[r2SCAN] Cu13Co2 (space group C2/m): net magnetic moment μ = 0.24 Bohr magnetons per atom